DFT results

At the DFT-LDA level, monoclinic InAgMgSe2S [Cm, monoclinic] shows a cell volume (Z = 2) of 302.3 Å³.

According to DFT (r2SCAN), trigonal Zr2CN [P-3m1, trigonal] has a cell volume (Z = 1) of 50.33 Å³.

According to hybrid DFT (HSE06), orthorhombic CuPt2W [Pmmm, orthorhombic] has a cell volume of 57.52 Å³, a number of atoms in the cell of 4 and a volume per atom of 14.38 Å³.

At the r2SCAN+rVV10 level, triclinic K8Hf4O2F22 [P-1, triclinic] shows a cell volume (Z = 1) of 509.0 Å³.

At the r2SCAN+rVV10+SOC level, monoclinic HgN2 [C2/m, monoclinic] shows a cell volume of 133.1 Å³, a number of formula units Z of 2 and a volume per atom of 22.18 Å³.

At the DFT (PBE) level, MnFe2Co2 [Cmcm] shows a cell volume of 215.6 Å³ and a number of formula units Z of 4.

At the MACE-MPA-0 (machine-learned potential) level, tetragonal Sc2O2Te [I4/mmm, tetragonal] shows a cell volume (Z = 2) of 163.2 Å³.

According to SevenNet-0 (machine-learned potential), monoclinic SnGe3O8 [C2, monoclinic] has a cell volume of 397.2 Å³, a number of formula units Z of 2 and a volume per atom of 16.55 Å³.

According to DFT (PBEsol), rhombohedral Al5N3As2 [R3m, rhombohedral] has a cell volume (hexagonal axes, Z = 3) of 425.4 Å³.

According to DFT (r2SCAN), tetragonal Pd2BaP2 [P4/mmm, tetragonal] has a cell volume of 104.5 Å³ and a number of formula units Z of 1.

According to r2SCAN+rVV10, triclinic SiSO4 [P1, triclinic] has a cell volume (24 atoms) of 407.5 Å³.

According to hybrid DFT (HSE06), trigonal SnCdTeO6 [P312, trigonal] has a cell volume of 107.8 Å³ and a number of atoms in the cell of 9.

At the DFT (PBEsol) level, hexagonal Re3Sb2S3 [P-62m, hexagonal] shows a cell volume of 141.9 Å³ and a number of atoms in the cell of 8.

According to DFT (r2SCAN), Y6AuSe5 [C2/m] has a cell volume of 588.7 Å³, a number of atoms in the cell of 24 and a volume per atom of 24.53 Å³.

According to DFT (r2SCAN), Rb2FeVF6 [I4/mmm] has a cell volume (Z = 2) of 289.2 Å³ and a volume per atom of 14.46 Å³.

According to DFT (r2SCAN), tetragonal AgVLa2N [P4/mmm, tetragonal] has a cell volume (Z = 1) of 110.5 Å³.

According to MACE-MPA-0 (machine-learned potential), TiHfCr [Imma] has a cell volume (12 atoms) of 200.4 Å³ and a volume per atom of 16.70 Å³.

At the DFT (r2SCAN) level, tetragonal Ga2RhV [P4/nmm, tetragonal] shows a cell volume of 112.0 Å³ and a number of formula units Z of 2.

At the PET-MAD-S 1.6 (machine-learned potential) level, rhombohedral AuYTe2 [R-3m, rhombohedral] shows a cell volume (hexagonal axes, 12 atoms) of 337.0 Å³.

According to DFT (r2SCAN), orthorhombic Ti3ScN4 [Cmmm, orthorhombic] has a cell volume (16 atoms) of 158.1 Å³ and a volume per atom of 9.880 Å³.

According to DFT (PBE), Pb2GeSi [C2/m] has a cell volume of 466.0 Å³, a number of formula units Z of 4 and a volume per atom of 29.13 Å³.

At the rVV10 level, rhombohedral Ti2VSe6 [R-3, rhombohedral] shows a cell volume (hexagonal axes) of 590.6 Å³, a number of atoms in the cell of 27 and a volume per atom of 21.87 Å³.

According to r2SCAN+rVV10, Na2BiIO6 [R-3] has a cell volume (hexagonal axes, 30 atoms) of 394.5 Å³.

According to DFT (r2SCAN), ScSi3N5 [I4/m] has a cell volume (Z = 8) of 839.5 Å³ and a volume per atom of 11.66 Å³.